orthorhombic NiTiGe (Pnma), -1.5% biaxial strain in the (001) plane by r2SCAN => strain energy 5.927 meV atom⁻¹, average in-plane normal stress (+ tensile, − compressive) -4.725 GPa
rhombohedral InSe(0001) covered by Tm₂O₂S(0001) by r2SCAN+rVV10 => W_sep 0.28 J m-2, minimum interfacial distance 3.17 angstrom, interfacial dipole 0.01 eV